Simulation summary

Crystal  Space group  System  Theory  Remark  Result
LaNiB3O7  Cmme  -  r2SCAN+U and HSE06  -  maximum polar LO phonon wavenumber 1349 cm⁻¹
NbAs  I41md  +3.6% shear strain between [100] and [001]  PBEsol  -  lowest optical-branch frequency at the BZ center (negative for an imaginary mode) 149.5 cm⁻¹
Sc8Zr  Fmm2, no. 42  -  r²SCAN  -  average QTAIM charge of Sc 0.40 e; average QTAIM charge of Zr -2.91 e
Mg4RuCu3  P4/mmm, no. 123  -  HSE06  without LO-TO splitting  highest-frequency Γ mode without LO–TO splitting 301 cm⁻¹
ordered MoOI3.5Br0.5  P1, no. 1  -  rVV10  -  calculated electronic band gap 0.00 eV
Ba2CuAg3Sb4  P-4m2, no. 115  -  r2SCAN+rVV10  -  spectral width of the indefinite-permittivity range 0.53 eV; interband ε_2 averaged over 800–2500 nm 11
Na5TaO5  C2/c  -  r²SCAN  -  hole effective mass at 7° from the normal to the bc plane 4.7 m₀; hole eff. mass (7° from c) 20 m₀; hole effective mass along [010] 37 m₀
Rb3Tl3PtO8  R-3m, no. 166  -  r²SCAN  -  hull distance 1 meV per atom; E_coh 3.55 eV atom⁻¹; D_calc 7.68 g/cm3; SOC-corrected formation energy -1.075 eV atom⁻¹
Na2PtSe2  Cmc2_1, no. 36  -  r²SCAN  -  rms vibrational amplitude of Se in the a direction at 298 K 0.096 Å; root-mean-square displacement of selenium atoms along b at 298 K 0.121 Å; 298 K rms displacement ⟨u_c²⟩^(1/2) of selenium atoms 0.106 Å
Cs2LiVO4  Cmc2_1, no. 36  -  r²SCAN  -  formation energy from the elements -2.45 eV atom⁻¹
Ba2RuAgC  P4/mmm, no. 123  -  HSE06  -  calculated electronic band gap 0.00 eV
Ca3Cu2Zn4  C2/m, no. 12  -  r²SCAN  -  CIELAB lightness L* 88; CIELAB a* -1; CIELAB b* 2; CIELAB chroma C* 3